Computed values

compound & space group & case & measured & method & remark & result \\
\hline
hcp Hf & P6$_3$/mmc & (10$\bar{1}$2) face & - & DFT (r2SCAN) & - & surface energy σ 2.1 J/m² \\
SrSnN2 & I-42d & - & - & DFT (r2SCAN) & elastically unstable & density ρ 5.72 g/cm³ \\
RbKCoCl4 & P21/m & - & - & r2SCAN+U+rVV10 shifted to the HSE06 gap & - & threshold energy for direct absorption of 1 per micrometer 4.73 eV; calculated absorption onset relative to the band gap 0.04 eV; threshold energy for direct absorption of 10 per micrometer 4.88 eV; 589 nm absorption coefficient due to k-conserving transitions 0.00 per μm; ideal solar conversion efficiency of a 0.5 micron thick PV cell without phonon-assisted absorption 0.0 % \\
Pt$_{12}$MnHf$_3$ & P4/mmm & - & - & DFT (r2SCAN) & - & Hf 5d PDOS per atom integrated over occupied states 2.9; centre of gravity of the occupied Hf 5d states with respect to the Fermi energy -3.98 eV; Mn 3d PDOS per atom integrated over occupied states 5.4; centre of gravity of the occupied Mn 3d states with respect to the Fermi energy -2.91 eV; Pt 5d PDOS per atom integrated over occupied states 9.0; centre of gravity of the occupied Pt 5d states with respect to the Fermi energy -3.64 eV \\
Kr & Fm$\bar{3}$m & at 8 GPa & Kr (solid, Fm-3m) at ambient pressure: band gap = 11.7 eV (from Wannier series limit, n=2 and 3 lines, optical exciton series) & M08-SO & - & calculated smallest valence-to-conduction band gap at the same k-point 10.76 eV \\
Gd$_6$C$_3$Cl$_5$ & C2/m & - & - & DFT (r2SCAN) & - & largest sphere-integrated spin magnetic moment 7.01 μB \\
Si(001) covered by α-FeSi$_2$, with Pt segregation & - & - & - & r2SCAN with HSE06 band edges & this method failed its lab check & n-SBH 0.80 eV; p-SBH 0.32 eV \\
RhCu$_2$SeS$_2$ & C2/m & - & - & DFT (r2SCAN) & - & unscreened Drude plasma energy 1.78 eV; smallest eigenvalue of the unscreened plasma frequency tensor 0.83 eV; lowest plasmon excitation energy 19.83 eV; solar absorptance at zero transmittance 55 %; VLT (10 nm film) 34 %; width of the photon-energy range with hyperbolic dispersion 0.00 eV \\
tetragonal TaTe$_4$(100)/orthorhombic PtO$_2$(100) stack & - & - & - & r2SCAN+rVV10 with HSE06 band edges & this method failed a lab check: a barrier's change between two metals on one substrate & n-SBH 0.80 eV; p-SBH 1.31 eV \\
SnIr$_4$La$_2$As$_3$ & P$\bar{4}$m2 & - & - & DFT (r2SCAN) & metallic, and in good metals electrons carry most of the heat & B/G 2.91; P-wave velocity V$_P$ 4.37 km/s; shear wave velocity 2.12 km/s; average elastic wave velocity v$_m$ 2.39 km/s; Θ$_D$ 265 K; κ$_L$,min 0.67 W/m-K \\
EuHg & R-3m & - & - & hybrid DFT (HSE06) & - & calculated energy gap 0.0 eV \\
FeCo2 & C2/m & - & - & DFT (r2SCAN) & - & principal EFG component V$_{zz}$ at the Fe site 0.97 ×10²¹ V/m²; EFG asymmetry (Fe) 0.66 \\
RuNi$_2$Sc$_3$ & P4/mmm & - & - & DFT (r2SCAN) & - & stiffness coefficient c$_{11}$ 214 GPa; stiffness coefficient c$_{12}$ 82.2 GPa; stiffness coefficient c$_{13}$ 89.4 GPa; stiffness coefficient c$_{33}$ 189 GPa; stiffness coefficient c$_{44}$ 52.0 GPa; stiffness coefficient c$_{66}$ 55.3 GPa \\
Cr$_2$Te$_3$ & P$\bar{3}$1c & - & - & DFT (r2SCAN) & - & mean Bader effective charge Q$_B$ of Cr 0.99 e; mean Bader effective charge Q$_B$ of Te -0.66 e \\
Ru$_3$Ti & Pm$\bar{3}$m & - & - & hybrid DFT (HSE06) & - & lowest optical-branch frequency at the BZ center (negative for an imaginary mode) 107.8 cm⁻¹ \\
titanite-type CaSi$_2$O$_5$ & C2/c & - & - & DFT (r2SCAN) & the crystal is unstable & −ΔE$_{rxn}$ with H2O(s) 1.25 eV per molecule \\